Calculated properties

We ran r2SCAN on SrZnCr₂O₈ (space group #148) and found that its Bader partial charge averaged over Sr sites is 1.71 e, its Bader partial charge averaged over Zn sites is 1.48 e, its Bader partial charge averaged over Cr sites is 2.17 e and its Bader partial charge averaged over O sites is -0.94 e.
We ran r2SCAN on Zr₄FeCoP₂ (space group #6) and found that its Bader partial charge averaged over Zr sites is 1.45 e, its Bader partial charge averaged over Fe sites is -1.12 e, its Bader partial charge averaged over Co sites is -1.36 e and its Bader partial charge averaged over P sites is -1.67 e.
We ran r2SCAN on ScHfN₂ (space group #194) and found that its Bader partial charge averaged over Sc sites is 1.70 e, its Bader partial charge averaged over Hf sites is 2.21 e and its Bader partial charge averaged over N sites is -1.95 e.
We ran r2SCAN on Zr₃GaN (space group #63) and found that its Bader partial charge averaged over Zr sites is 1.25 e, its Bader partial charge averaged over Ga sites is -1.77 e and its Bader partial charge averaged over N sites is -1.97 e.
We ran r²SCAN+rVV10 on Cs₂PbTeSe (space group #11) and found that its Bader partial charge averaged over Cs sites is 0.77 e, its Bader partial charge averaged over Pb sites is 0.58 e, its Bader partial charge averaged over Te sites is -0.99 e and its Bader partial charge averaged over Se sites is -1.12 e.
When scandium phosphide (space group #194) is calculated with r2SCAN, the Bader partial charge averaged over Sc sites is 1.71 e and the Bader partial charge averaged over P sites is -1.71 e.
We ran r2SCAN on TlInMo₂O₈ (space group #62) and found that its Bader partial charge averaged over Tl sites is 0.86 e, its Bader partial charge averaged over In sites is 2.11 e, its Bader partial charge averaged over Mo sites is 2.74 e and its Bader partial charge averaged over O sites is -1.06 e.
We ran r2SCAN on Rb2CuBrF6 (space group I4/mmm) and found that its Bader partial charge averaged over Rb sites is 0.93 e, its Bader partial charge averaged over Cu sites is 1.54 e, its Bader partial charge averaged over Br sites is 0.59 e and its Bader partial charge averaged over F sites is -0.66 e.
When Ti4WIr (space group P-3m1) is calculated with r2SCAN, the Bader partial charge averaged over Ti sites is 1.08 e, the Bader partial charge averaged over W sites is -1.56 e and the Bader partial charge averaged over Ir sites is -2.74 e.
When Ti₄MnRu₅ (space group #123) is calculated with r2SCAN, the Bader partial charge averaged over Ti sites is 1.45 e, the Bader partial charge averaged over Mn sites is 0.66 e and the Bader partial charge averaged over Ru sites is -1.29 e.
We ran r2SCAN on lead barysilite (Pb₃Si₂O₇) and found that its Bader partial charge averaged over Pb sites is 1.41 e, its Bader partial charge averaged over Si sites is 3.30 e and its Bader partial charge averaged over O sites is -1.55 e.
We ran r2SCAN on CaAg4F6 (space group P1) and found that its Bader partial charge averaged over Ag sites is 0.73 e, its Bader partial charge averaged over Ca sites is 1.68 e and its Bader partial charge averaged over F sites is -0.77 e.
We ran r²SCAN+U on LiCuPu2O8 (space group Cmmm) and found that its Bader partial charge averaged over Li sites is 0.91 e, its Bader partial charge averaged over Cu sites is 1.31 e, its Bader partial charge averaged over Pu sites is 2.74 e and its Bader partial charge averaged over O sites is -0.96 e.
When C₆H₈N₂NiO₄S (space group #63) is calculated with r²SCAN+rVV10, the Bader partial charge averaged over N sites is -1.19 e, the Bader partial charge averaged over H sites is 0.26 e, the Bader partial charge averaged over Ni sites is 1.28 e, the Bader partial charge averaged over C sites is 0.10 e, the Bader partial charge averaged over O sites is -1.41 e and the Bader partial charge averaged over S sites is 4.05 e.
When dichromium carbide (space group #164) is calculated with r2SCAN, the Bader partial charge averaged over Cr sites is 0.76 e and the Bader partial charge averaged over C sites is -1.53 e.
We ran r²SCAN+U on turquoise (CuAl₆(PO₄)₄(OH)₈·4H₂O) and found that its Bader partial charge averaged over Cu sites is 1.26 e, its Bader partial charge averaged over Al sites is 2.61 e, its Bader partial charge averaged over H sites is 0.64 e, its Bader partial charge averaged over P sites is 3.91 e and its Bader partial charge averaged over O sites is -1.53 e.